Computed values

When KAsH<sub>2</sub> in #5 is calculated with PBEsol, the net magnetic moment is 0.00 μB per formula unit.

When MnPd3Al in Cmcm is calculated with r2SCAN, the net magnetic moment is 0.00 μB per formula unit.

We ran r2SCAN+rVV10 on Ga<sub>2</sub>AlSe<sub>3</sub> in #162 and found that its net magnetic moment is 0.00 μB per formula unit.

When Ag<sub>3</sub>Ru<sub>4</sub>Te<sub>8</sub>SBr in #4 is calculated with r2SCAN+rVV10, the net magnetic moment is 0.00 μB per formula unit.

When MnZn in #221 is calculated with WC (remark: other calculations of this phase find no net moment), the net magnetic moment is 2.77 μB per formula unit.

We ran LDA on Pd9S8 in Fm-3m and found that its net magnetic moment is 0.00 μB per formula unit.

We ran PBEsol on FeTi2Ge2 in P4/mbm (remark: other calculations of this phase find no net moment) and found that its net magnetic moment is 1.08 μB per formula unit.

We ran r2SCAN on KMnTe2 in I-4m2 and found that its net magnetic moment is 4.0 μB per formula unit.

When Sr<sub>3</sub>VRhO<sub>6</sub> in #167 is calculated with r2SCAN, the net magnetic moment is 0.00 μB per formula unit.

When Au<sub>3</sub>TiTe<sub>4</sub> in #215 is calculated with r2SCAN+rVV10, the net magnetic moment is 0.00 μB per formula unit.

We ran r2SCAN on Mn<sub>11</sub>Fe<sub>2</sub>Co<sub>25</sub> in #2 and found that its net magnetic moment is 88.86 μB per formula unit.

We ran r2SCAN+rVV10 on PbBi<sub>2</sub>Se<sub>4</sub> in #160 and found that its net magnetic moment is 0.00 μB per formula unit.